Compound & Space group & Case & Functional & Remark & Result & experiment \\
\hline
ZnLa$_2$BaS$_5$ & I4/mcm, tetragonal & V$_{\mathrm{S}}$, 4c position, (x, y, z) = (0, 0, 0) & r²SCAN with HSE06 band edges & further charges may be stable & number of unpaired electrons in the +2 charge state 0.00; number of unpaired electrons in the +1 charge state 1 & - \\
Cu$_2$Fe & I4/mmm, tetragonal & - & HSE06 & - & theoretical band gap E$_g$ 0.00 eV & - \\
As$_2$SO$_6$ & P2$_1$2$_1$2, orthorhombic & - & r²SCAN and r²SCAN+rVV10 & signs depend on the cell's orientation & ionic Pockels coefficient r41 -3.62 pm/V; ionic Pockels coefficient r52 -2.58 pm/V; ionic Pockels coefficient r63 -0.60 pm/V & - \\
IrNiNbMg & F$\bar{4}$3m, cubic & - & r2SCAN & - & Bader volume averaged over Mg sites 4.9 Å³; Bader volume averaged over Nb sites 13.7 Å³; Bader volume averaged over Ni sites 15.4 Å³; Bader volume averaged over Ir sites 25.6 Å³ & - \\
P4mm PbTiO3(100) on P-3m1 SnSe2(0001) & - & - & r²SCAN+rVV10 with HSE06 band edges & - & band offset VBM(PbTiO$_3$) − VBM(SnSe$_2$) 0.44 eV; band offset CBM(PbTiO$_3$) − CBM(SnSe$_2$) 2.03 eV & - \\
Sn$_4$PbSe$_5$ & R$\bar{3}$m, rhombohedral & - & BEEF-vdW & - & theoretical band gap E$_g$ 0.00 eV & - \\
SnAu & Pnma, orthorhombic & - & r2SCAN & - & superconducting energy gap 0.41 meV; relative variation of the superconducting energy gap Δ 26 %; London penetration depth λ$_L$ 34 nm; coherence length 330 nm; phonon-enhanced Sommerfeld coefficient 3.4 mJ/(K² mol of formula units); density of states at the Fermi level for both spins 0.41 per eV per atom & - \\
ZnAu$_2$Y$_6$ & Immm, orthorhombic & - & r2SCAN & - & n(Y 4d) per atom summed over filled states 2.1; barycentre of the filled part of the Y 4d band referenced to the Fermi energy -1.42 eV; n(Au 5d) per atom summed over filled states 9.5; barycentre of the filled part of the Au 5d band referenced to the Fermi energy -5.37 eV; n(Zn 3d) per atom summed over filled states 9.9; barycentre of the filled part of the Zn 3d band referenced to the Fermi energy -6.92 eV & - \\
Al$_2$FeO$_4$ & I4$_1$/amd, tetragonal & - & r²SCAN+U & - & antiferromagnetic transition temperature 24 K; mean-field transition temperature T$_{MF}$ 47 K; Curie–Weiss temperature -71 K; spin wave (SW) bandwidth W$_{SW}$ 6.0 meV; maximum spin-wave velocity 1.8 km/s & Al2FeO4 (spinel, Fd-3m): Néel temperature 12 K, Curie-Weiss temperature -76 K \\
cubic BaTiO3 & Pm-3m & (100) surface, ending in half a plane of TiO2 over BaO, from the bulk band edges & r2SCAN & - & surface IP 6.11 eV & - \\
ZrTiAuN & Cmcm & - & r2SCAN & - & electric field gradient (EFG) V$_{zz}$ at zirconium nuclei -5.05 ×10²¹ V/m²; (V$_{xx}$ − V$_{yy}$)/V$_{zz}$ at the Zr site 0.69; absolute value of the nuclear quadrupole coupling constant of zirconium 21.5 MHz; highest-frequency Zr NQR line 5.99 MHz; electric field gradient (EFG) V$_{zz}$ at titanium nuclei 0.72 ×10²¹ V/m²; (V$_{xx}$ − V$_{yy}$)/V$_{zz}$ at the Ti site 0.48 & - \\
AgTi & P$\bar{3}$m1, trigonal & - & r2SCAN & - & maximum local magnetic moment 0.49 Bohr magnetons; magnetization 0.00 T; absolute spin polarisation at the Fermi level 0.00 %; energetic preference for ferromagnetism over the lowest-lying alternative ordering -8 meV per magnetic atom & - \\
ScRu2Al & Imm2 & - & r2SCAN & - & lightness in the CIE L*a*b* color space 78; a* -1; CIE b* 1; C* value in CIELAB color space 1 & - \\
monoclinic CdSiO$_3$ & - & - & r²SCAN shifted to the HSE06 gap & - & RI (long-wavelength limit) 1.72; ε$_{inf}$ 2.97; refractive index at 589 nm 1.74; optical birefringence (λ → ∞) 0.026; birefringence at 589 nm 0.029; Abbe number 52 & CdSiO3 (orthorhombic): refractive index 1.739 (at 589 nm) \\
Al$_2$Sr$_3$Si$_4$ & C2/m, monoclinic & - & r2SCAN & metallic, and in good metals electrons carry most of the heat & B/G ratio 1.39; longitudinal wave speed c$_L$ 5.86 km/s; transverse sound velocity 3.55 km/s; mean sound speed 3.92 km/s; T$_D$ 404 K; κ$_{min}$ 0.86 W m-1 K-1 & - \\
CaRb$_2$I$_2$Br$_2$ & I4/mmm, tetragonal & - & r²SCAN+rVV10 shifted to the HSE06 gap & - & photon energy hν at the 1 per micron onset of direct absorption 5.06 eV; theoretical E$_{onset}$ − E$_g$ 0.07 eV; photon energy hν at the 10 per micron onset of direct absorption 5.53 eV; α at 589 nm (direct transitions only) 0.00 per μm; η$_{max}$ of an ideal 0.5 μm thick solar cell (direct transitions only) 0.0 % & - \\
Co$_5$O$_8$ & C2, monoclinic & - & r²SCAN+U & - & closest Co–O contact distance 1.83 Å & - \\
NiNb$_5$ & Cmmm, orthorhombic & - & r2SCAN & - & bandwidth of hyperbolic dispersion 0.00 eV; average interband contribution to Im(ε) in the 800–2500 nm range 83 & - \\
InAgP$_2$Se$_6$ & P$\bar{3}$1c, trigonal & H$_{\mathrm{i}}$, at the chemical potential limit most favorable to the defect & r²SCAN+rVV10 with HSE06 band edges & - & formation energy in the +1 charge state with the Fermi level at the valence band maximum 0.68 eV; formation energy in the -1 charge state with the Fermi level at the valence band maximum 2.49 eV & - \\
Ba3LaO4 & I4/mmm & - & r2SCAN & - & shear modulus 40.5 GPa; elastic modulus 105 GPa; Poisson's ratio σ 0.30; ρ$_{calc}$ 6.37 g/cm³; bulk modulus B 86.0 GPa; A^U 0.05 & - \\
PbLi$_2$SiSe$_2$S$_2$ & C2, monoclinic & - & r2SCAN & - & average Li Bader charge 0.89 e; average Pb Bader charge 1.09 e; average Si Bader charge 2.49 e; average Se Bader charge -1.27 e; average S Bader charge -1.41 e & - \\
CaO$_3$ & Aea2, orthorhombic & +1.5% (001) biaxial strain & HSE06+BSE & - & E$_b$ (lowest direct exciton) 2.368 eV & - \\
B20 NiSi & P2$_1$3, cubic & (0 0 1) surface plane, thickness t = 8.9 Å & optPBE-vdW & - & mean density of states in a window of roughly ±0.2 eV centred on E$_F$ 0.347 states/eV per atom & - \\
K$_4$(H$_2$P$_2$O$_7$)$_2$·H$_2$O & C2/c, monoclinic & Li$_{\mathrm{i}}$, at the chemical potential limit most favorable to the defect & r²SCAN with HSE06 band edges & further charges may be stable & formation energy in the +1 charge state with the Fermi level at the valence band maximum -2.37 eV & - \\